## hexagonal GaN(10-10) with a SmRh(110) overlayer
r2SCAN+rVV10 results
shortest interfacial contact distance: 2.15 Å
interface dipole barrier: -0.90 eV

## ZnTe, defect pair of a hydrogen interstitial and a nitrogen substitutional on tellurium
r2SCAN results
E_bind (N_Te^{1-} + H_i^{1+} ⇌ (N_Te–H_i)^{0}, positive = bound): 2.17 eV

## γ-Li2BeSiO4, hole transport
HSE06 + spin-orbit coupling results
maximum PF/τ at 300 K: 10 ×10¹⁰ W/(m K² s)
maximum PF/τ at 600 K: 26 ×10¹⁰ W/(m K² s)
maximum PF/τ at 900 K: 33 ×10¹⁰ W/(m K² s)

## Ba6BiS2I3 (C2/m)
r2SCAN+rVV10 results
V/N: 39.4 Å³/atom

## Zr2AlAs (Amm2)
r2SCAN results
average Bader volume of Zr: 16.8 Å3
average Bader volume of Al: 16.5 Å3
average Bader volume of As: 25.4 Å3

## AgIn3Bi2 (Cmcm)
r2SCAN+rVV10 results
D(E_F): 0.36 per eV per atom

## ordered Ga0.75Al0.25N (R3m), [11-20] axis strained uniaxially by +1.6%
HSEsol+SOC results
lowest optical phonon frequency at Γ (imaginary shown as negative): 107.4 cm^-1

## RbAcSnS3 (P2_1/m)
r2SCAN+rVV10 results
EFG V_zz (Rb): -3.30 ×10²¹ V/m²
asymmetry parameter η of the Rb EFG tensor: 0.27
Rb quadrupolar coupling constant C_Q (absolute value): 10.7 MHz
highest pure quadrupole resonance frequency of rubidium: 5.39 MHz
EFG V_zz (Ac): 20.1 ×10²¹ V/m²
asymmetry parameter η of the Ac EFG tensor: 0.80

## Yb2Pd2In (P4/mbm)
r2SCAN results
reflectance at a wavelength of 450 nm: 51 %
reflectance at a wavelength of 550 nm: 65 %
reflectance at a wavelength of 633 nm: 65 %
reflectance at a wavelength of 650 nm: 64 %

## Li3Sc2PuTe6 (C2/m)
r2SCAN+rVV10 results
scandium 3d occupation number per atom: 1.6
centroid of the occupied Sc 3d PDOS (E_VBM = 0): -2.32 eV
plutonium 6d occupation number per atom: 2.2
plutonium 5f occupation number per atom: 5.4
centroid of the occupied Pu 5f PDOS (E_VBM = 0): -0.78 eV
tellurium 5s occupation number per atom: 1.7

## LaFe2Ge2 (I4/mmm), [100] axis strained uniaxially by +1.6%
r2SCAN results
lowest optical phonon frequency at Γ (imaginary shown as negative): 107.5 cm^-1

## ordered PbZr0.75Ti0.25O3 (P1)
r2SCAN results
average Bader volume of Pb: 20.8 Å3
average Bader volume of Zr: 10.1 Å3
average Bader volume of Ti: 7.1 Å3
average Bader volume of O: 13.4 Å3

## amorphous Ge37Ga13Se41.5S8.5
HSE06 results
remark: a learned potential made the glass
calculated band gap (tail states excluded): 1.928 eV

## HgNpCl5 (P-1)
r2SCAN+rVV10 results
total magnetic moment per atom: 0.43 μB per atom

## TiNbSnC (P6_3mc)
r2SCAN results
average QTAIM charge of Ti: 1.50 e
average QTAIM charge of Nb: 1.24 e
average QTAIM charge of Sn: -0.76 e
average QTAIM charge of C: -1.97 e

## MgSO4 (Pnma), at 600 K
r2SCAN results
median mean free path of heat carriers: 13 nm
median group velocity of heat-carrying phonons: 3.2 km/s
τ_median of heat-conducting phonons: 4.4 ps

## Li4Pr3Ge4 (Immm)
r2SCAN results
praseodymium 5d occupation number per atom: 2.2
normalized first moment of the occupied Pr 5d projected density of states about E_F: -1.67 eV
germanium 4s occupation number per atom: 1.4
normalized first moment of the occupied Ge 4s projected density of states about E_F: -7.73 eV
germanium 4p occupation number per atom: 3.3
normalized first moment of the occupied Ge 4p projected density of states about E_F: -1.51 eV

## Rb2Pb2Ti2O7 (P-3m1)
r2SCAN shifted to the HSE06 gap + spin-orbit coupling results
n_o(589 nm): 2.02
real part of the refractive index for E ∥ c at 589 nm: 1.91

## Y3Rh4Ge13 (Pm-3n)
r2SCAN results
average Bader volume of Y: 14.8 Å3
average Bader volume of Rh: 18.4 Å3
average Bader volume of Ge: 18.6 Å3

## Nb6O13 (C2/m)
r2SCAN results
first-neighbor distance r(Nb–O): 1.76 Å

## CsNa4Cu3Cl12 (Im-3)
r2SCAN+rVV10 results
first-neighbor distance r(Cu–Cl): 2.24 Å
first-neighbor distance r(Na–Cl): 2.74 Å
first-neighbor distance r(Cs–Cl): 3.66 Å

## Ba2MgBiSb (Cmc21), (010) surface, ending in Ba over Bi
r2SCAN+rVV10 results
isotropic part of the surface stress tensor (positive for tension): 0.0 N/m

## Na2Mo2O7 (P-1)
r2SCAN results
ΔE_hull: 45 meV atom⁻¹
cohesive energy per atom: 5.19 eV atom⁻¹
density: 3.13 g/cm^3
measured: Na2Mo2O7 (orthorhombic, Cmce): density 3.53 g/cm³

## RaMgGe (P4/nmm)
r2SCAN results
absorption cross section per unit volume of a small sphere in water from 400 to 700 nm: 11 μm²/μm³
absorption cross section per unit volume of a small sphere in water from 700 to 1350 nm: 1.8 μm²/μm³

## Ba2BiF2 (I4/mmm), (100)-oriented surface
r2SCAN+rVV10 results
E_vac − E_F: 2.39 eV

## InSbS4 (P2/m)
HSE06+D3 results
length of lattice vector a: 6.033 Å
unit cell dimension b: 3.648 Å
unit-cell parameter c: 6.365 Å
density: 4.325 g/cm^3
mean nearest-neighbour distance: 2.516 Å
conventional unit-cell parameter β: 89.97 deg

## MgPb2SSe2 (Imm2)
PET-OMat-S (machine-learned potential) results
formation energy from the elements: -0.75 eV atom⁻¹

## 4H SiC(11-20) with a TeO3(01-12) overlayer
r2SCAN+rVV10 results
W_sep: 4.10 J/m2
shortest interfacial contact distance: 1.47 Å
interface dipole barrier: 2.59 eV

## SrAg3Ga (I4mm), (100) surface, 9.4 Å film
PBEsol results
E_vac − E_F: 3.65 eV

## Cs2SrF4 (I4/mmm), at 4 GPa
PET-MAD-S 1.6 (machine-learned potential) results
lowest optical phonon frequency at Γ (imaginary shown as negative): 47.21 cm^-1

## TaCr2/Si(111) Schottky junction
r2SCAN with HSE06 band edges results
remark: this method failed its lab check
electron barrier height: 0.51 eV
hole barrier height: 0.61 eV

## Pd4AuS (C2/c)
r2SCAN results
ε_1 at 633 nm: -1.6
imaginary dielectric function ε_2(633 nm): 22